{"formula": "2H-molybdenum(IV) sulfide", "case": "K-for-Mo substitution", "xc": "DD-RSH-CAM", "transition level above valence band (0/-1) [eV]": 0.40, "transition level below conduction band (0/-1) [eV]": 1.08, "transition level above valence band (-1/-2) [eV]": 0.69, "transition level below conduction band (-1/-2) [eV]": 0.79}
{"formula": "Sr3Ga3SbSi2O14", "sg": "P321", "case": "Li-for-Sr substitution", "xc": "DD-RSH-CAM", "remark": "further charges may be stable", "transition level above valence band (0/-1) [eV]": 2.85, "transition level below conduction band (0/-1) [eV]": 4.74}
{"formula": "tetragonal silicon(IV) sulfide", "case": "Ni-for-Si substitution", "xc": "r2SCAN, against HSE06's band edges", "defect's donor level, below the conduction-band bottom [eV]": 3.69, "defect's acceptor level, above the valence-band top [eV]": 1.38, "defect's deepest level, from the nearer band edge [eV]": 1.62}
{"formula": "C7H12AgBrN2O7S", "sg": "P-1", "xc": "r2SCAN+rVV10", "electrons per atom (filled shells, Br 4p)": 5.0, "band centre from the valence band top (filled shells, Br 4p) [eV]": -2.87}
{"formula": "ordered Sr0.5Ca0.5Sb2", "sg": "Pm", "xc": "r2SCAN+rVV10", "theoretical band gap with spin-orbit coupling [eV]": 0.00}
{"formula": "amorphous Ge49Te36In15", "xc": "r2SCAN with HSE06's shift", "remark": "a learned potential made the glass", "refractive index at 1550 nm": 4.762}
{"formula": "Ba2AuP", "sg": "Fm-3m", "xc": "r²SCAN", "hole mass (harmonic mean over directions) [m_e]": 0.266}
{"formula": "Ag2GeS2Te", "sg": "Cmc21", "case": "on the lattice of Ag2SnS2Te", "xc": "HSE", "theoretical smallest direct gap [eV]": 1.338}
{"formula": "TiCuB", "sg": "Cmcm", "xc": "HSE", "elastic Debye temperature [K]": 700.9}
{"formula": "C6H18N16O6", "sg": "P-1", "xc": "r2SCAN+rVV10", "theoretical band gap [eV]": 2.09}
{"formula": "grumiplucite (Bi2HgS4)", "xc": "r2SCAN+rVV10", "formation energy [eV/atom]": -0.40}
{"formula": "Ti2CoPt2CuZn2", "sg": "P-4m2", "xc": "r²SCAN", "formation energy [eV/atom]": -0.60}
{"formula": "Bi2GeSe4", "sg": "R-3m", "xc": "r2SCAN+SOC", "remark": "The undoped crystal's own electrons and holes change the coefficient by 10 μV/K or more up to 10¹⁹ per cm³ at 600 K and up to 10²⁰ at 900 K, and the second set's often at heavier doping and lower temperature too. Those values hang on the gap, and on giving electrons and holes the same relaxation time. r2SCAN usually makes a gap too narrow. HSE06 gives these bands a gap of 0.33 eV", "undoped conductivity over relaxation time (300 K) [×10¹⁸ per Ω m s]": 0.012, "undoped conductivity over relaxation time (600 K) [×10¹⁸ per Ω m s]": 0.35, "undoped conductivity over relaxation time (900 K) [×10¹⁸ per Ω m s]": 1.5}
{"formula": "Pd3Ge", "sg": "Pm-3m", "xc": "GGA-PBEsol", "lowest optical phonon at the zone centre (negative if imaginary) [cm⁻¹]": 76.36}
{"formula": "Ni2MnSb", "sg": "Pm-3m", "case": "-2.4% biaxial strain in the (001) plane", "xc": "GGA-PBEsol", "density [g/cm³]": 8.940, "mean distance to the nearest neighbour [Å]": 2.518, "shortest distance from Ni to its first shell of neighbours [Å]": 2.421, "longest distance from Ni to its first shell of neighbours [Å]": 2.887, "strain normal to the (001) plane [%]": 3.787}
{"formula": "Mn3O5F", "sg": "P-1", "xc": "r2SCAN+U", "resistivity times mean free path along worst axis [×10⁻¹⁶ Ω m²]": 88.1, "spin polarisation of current [%]": 100}
{"formula": "BaRuV2O8", "sg": "C2/m", "xc": "r²SCAN", "bulk over shear modulus": 1.86, "longitudinal sound speed [km/s]": 4.75, "transverse sound speed [km/s]": 2.66, "mean sound speed [km/s]": 2.96, "Debye temperature [K]": 354, "minimum lattice thermal conductivity [W/(m K)]": 0.91}
{"formula": "Ba5Co4MnO14", "sg": "P21", "xc": "r2SCAN+U", "other spins edge below the valence band top [eV]": 0.12, "other spins edge above the conduction band bottom [eV]": 1.84}
{"formula": "EuAgSb", "sg": "P63/mmc", "xc": "r2SCAN+rVV10", "absorption of a small sphere in water (400 to 700 nm) [μm²/μm³]": 11, "absorption of a small sphere in water (700 to 1350 nm) [μm²/μm³]": 2.6}
{"formula": "Sc3MnPt4", "sg": "P4/mmm", "xc": "r²SCAN", "mean Bader charge (Sc) [e]": 1.69, "mean Bader charge (Mn) [e]": 0.97, "mean Bader charge (Pt) [e]": -1.51}
{"formula": "indium(III) phosphide", "case": "H interstitial complexed with an O-for-P substitution", "xc": "HSE", "remark": "shallow levels aren't counted", "highest stable charge [e]": 2}
{"formula": "Ce2PtIn8", "sg": "P4/mmm", "xc": "r²SCAN", "states at the Fermi level [per eV per atom]": 0.45}
{"formula": "Ni4Sn", "sg": "R-3m", "xc": "r²SCAN", "volume [Å³/atom]": 13.2}
{"formula": "sarcopside-type tribasic magnesium phosphate", "xc": "r²SCAN", "electron effective mass [m_e]": 0.48}
{"formula": "Ba2CrF6", "sg": "Cmce", "xc": "PBEsol+DMFT", "largest lasting moment of a d shell in the paramagnet [μB]": 3.929, "largest instantaneous moment of a d shell [μB]": 3.957}
{"formula": "α-La2W2O9", "case": "O self-interstitial", "xc": "HSE", "transition level above valence band (+3/+2) [eV]": 0.76, "transition level below conduction band (+3/+2) [eV]": 3.72, "transition level above valence band (+2/+1) [eV]": 1.23, "transition level below conduction band (+2/+1) [eV]": 3.26, "transition level above valence band (+1/0) [eV]": 1.40, "transition level below conduction band (+1/0) [eV]": 3.08}
{"formula": "manganese aluminum", "sg": "Pm-3m", "case": "Cu-for-Mn substitution, substitution level 1/16", "xc": "HSE", "density of states within about 0.4 eV of the Fermi level [states/eV per atom]": 0.288, "spin polarisation near the Fermi level [%]": -47.90, "net spin moment of the cell [μB]": 54.96, "largest spin moment on one atom [μB]": 4.012}
{"formula": "Ca4S3", "sg": "R-3m", "xc": "GGA-PBEsol", "formation energy [eV/atom]": -1.87}
{"formula": "TlAlP2S7", "sg": "C2", "xc": "r2SCAN shifted to the HSE06 gap", "onset of direct absorption at 1 per μm [eV]": 3.49, "theoretical onset above band gap [eV]": 0.30, "onset of direct absorption at 10 per μm [eV]": 3.93, "direct absorption at 589 nm [per μm]": 0.00, "efficiency of an ideal solar cell 0.5 μm thick by direct absorption [%]": 1.2}
{"formula": "K2CeErSe4", "sg": "P2/m", "xc": "r2SCAN+rVV10", "formation energy [eV/atom]": -2.03}
{"formula": "CoNb4S8", "sg": "P63/mmc", "case": "(10-11) surface, ending in 2 S over Co, 2 S, 2 S and 4 Nb and, on the other side, ending in 2 S over 4 Nb", "xc": "r²SCAN", "mean surface energy [J/m²]": 1.22, "mean tensile surface stress averaged over directions [N/m]": 0.7}
{"formula": "LaPdSb2", "sg": "P4/nmm", "xc": "PBEsol+SOC", "electron phonon coupling lambda": 1.49, "three lowest branches share of lambda [%]": 66, "superconducting temperature [K]": 6.0, "superconducting temperature anisotropic [K]": 6.3, "superconducting temperature by McMillan's formula [K]": 5.9, "superconducting temperature by Allen and Dynes formula [K]": 6.6}